First-principles data

yttrium bismuth oxide Y<sub>2</sub>BiO<sub>2</sub> [I4/mmm]; r2SCAN-L; unit cell volume: 201.3 Å³; number of formula units Z: 2
magnesium metasilicate [R32]; DFT-HSE06; volume of the conventional unit cell (hexagonal axes): 258.3 Å³; number of atoms in the cell: 30
ZnInAlSe<sub>3</sub>Te [P1]; PET-OMAD-S (machine-learned potential); cell volume V (7 atoms): 185.5 Å³; volume per atom: 26.50 Å³
NaCl-type potassium hydride; HSE06+D3; unit cell volume: 167.5 Å³; number of atoms in the cell: 8
ZrTaSiGe [Pmmm]; optB88-vdW; volume of the conventional unit cell: 142.2 Å³; number of formula units Z: 2; volume per atom: 17.77 Å³
SnZn<sub>3</sub>TeSe<sub>3</sub> [Pm]; DFT-HSE06; conventional cell volume (8 atoms): 214.9 Å³
In<sub>8</sub>SbAs<sub>7</sub> [F-43m]; DFT-r2SCAN; conventional cell volume: 1878 Å³; number of atoms in the cell: 64
Sr<sub>2</sub>NiSiO<sub>5</sub> [P4/mmm]; DFT-r2SCAN; volume of the conventional unit cell: 100.3 Å³; number of formula units Z: 1
TiO2(B) [C2/m]; DFT-r2SCAN; cell volume V: 286.9 Å³; number of atoms in the cell: 24; volume per atom: 11.95 Å³
GaSbO4 [Pnc2]; DFT-r2SCAN; cell volume V (12 atoms): 127.0 Å³; volume per atom: 10.58 Å³
strontium disilicide [P-3m1]; vdW-DF-C09; unit-cell volume: 69.39 Å³; number of atoms in the cell: 3
Ag2HgGeSe2Te2 [Fmm2]; DFT (LDA); unit cell volume: 893.0 Å³; number of formula units Z: 4
AgInSnTe<sub>3</sub>Se [P1]; MACE-MPA-0+D3(BJ) (machine-learned potential); unit cell volume (7 atoms): 223.5 Å³
neodymium nickel boride Nd<sub>2</sub>NiB<sub>10</sub> [Pbam]; DFT-r2SCAN; conventional cell volume (Z = 2): 264.2 Å³
silver metaantimonate [C2/m]; HISS+SOC; cell volume: 280.1 Å³; number of atoms in the cell: 20
MgCdSi<sub>2</sub>As<sub>4</sub> [I-4]; MACE-MPA-0 (machine-learned potential); cell volume: 390.5 Å³; number of formula units Z: 2; volume per atom: 24.40 Å³
hafnium tin sulfide HfSnS<sub>4</sub> [Cm]; HSE06+D3(BJ); unit cell volume: 259.9 Å³; number of formula units Z: 2
HfTiZr2O2 [Pm]; HISS+SOC; cell volume: 88.14 Å³; number of atoms in the cell: 6
YInSiGeO<sub>7</sub> [P1]; DFT-PBE; unit cell volume (11 atoms): 147.0 Å³; volume per atom: 13.36 Å³
GaAl<sub>3</sub>SbAs<sub>3</sub> [R3m]; DFT-HSE06; unit cell volume (hexagonal axes): 585.3 Å³; number of formula units Z: 3; volume per atom: 24.39 Å³
copper monoxide [P4<sub>2</sub>/mmc]; DFT-HSE06; conventional cell volume: 43.49 Å³; number of formula units Z: 2; volume per atom: 10.87 Å³
magnesium zinc sulfide MgZn<sub>4</sub>S<sub>5</sub> [I-4]; MACE-MPA-0 (machine-learned potential); unit cell volume: 415.4 Å³; number of formula units Z: 2; volume per atom: 20.77 Å³
MgTeO<sub>3</sub>·6H<sub>2</sub>O [R3]; r2SCAN+rVV10; unit cell volume (hexagonal axes, 69 atoms): 605.8 Å³
nickel monogermanide [P2<sub>1</sub>3]; DFT-HSE06; unit cell volume (8 atoms): 101.6 Å³